Calculated properties

Task: estimate the r²SCAN+U result for MgCr3O9 in No. 9.
Answer: bulk modulus 24 GPa

Q: What does r²SCAN give for V4AuC3 in P63/mmc?
A: The V 3d electron count per atom (filled states) is 3.8, the vanadium 3d band centre (filled states only, Fermi level at zero) is -3.09 eV, the Au 5d electron count per atom (filled states) is 9.6, the gold 5d band centre (filled states only, Fermi level at zero) is -4.95 eV, the C 2p electron count per atom (filled states) is 3.3 and the carbon 2p band centre (filled states only, Fermi level at zero) is -4.54 eV.

Task: estimate the r²SCAN+rVV10 result for Fr4NpO5 in No. 79.
Answer: NN Np–O separation 2.00 Å and NN Fr–O separation 2.99 Å

Task: estimate the r²SCAN result for Y5ScN6 in No. 12.
Answer: per-axis rms displacement of Y atoms from equilibrium at 0 K 0.033 Å, per-axis rms displacement of Sc atoms from equilibrium at 0 K 0.045 Å and per-axis rms displacement of N atoms from equilibrium at 0 K 0.057 Å